{"formula": "Ca2Rh5B4", "sg": "Fmmm", "xc": "DFT (r2SCAN)", "plasma energy [eV]": 3.5, "root mean square Fermi speed [×10⁶ m/s]": 0.40, "coupling weighted logarithmic mean phonon energy [meV]": 27, "coupling weighted root mean square phonon energy [meV]": 38, "lambda times mean square phonon energy [meV²]": 1000, "phonon energy below which half of lambda lies [meV]": 26}
{"formula": "Nb6AlTe", "sg": "Pm-3", "xc": "PBEsol+SOC", "plasma energy [eV]": 2.8, "root mean square Fermi speed [×10⁶ m/s]": 0.18, "states of both spins at Fermi level [per eV per atom]": 1.62, "electron phonon coupling lambda": 1.36, "transport electron phonon coupling": 1.47, "phonon energy below which half of the transport coupling lies [meV]": 19}
{"formula": "Ti2GeSi3", "sg": "Pmmn", "xc": "DFT (r2SCAN)", "plasma energy (a) [eV]": 3.2, "plasma energy (b) [eV]": 3.5, "plasma energy (c) [eV]": 2.0}
{"formula": "Ti3SiO", "sg": "Cmcm", "xc": "DFT (r2SCAN)", "plasma energy [eV]": 3.1, "root mean square Fermi speed [×10⁶ m/s]": 0.36, "states of both spins at Fermi level [per eV per atom]": 0.36, "electron phonon coupling lambda": 0.26, "transport electron phonon coupling": 0.27, "phonon energy below which half of the transport coupling lies [meV]": 30}